First-principles data

| Compound | Symmetry | Functional | Cell volume V [Å³] | Number of atoms in the cell |
|---|---|---|---|---|
| C40 VSi₂ | P6₄22, No. 181 | PBEsol | 112.1 | 9 |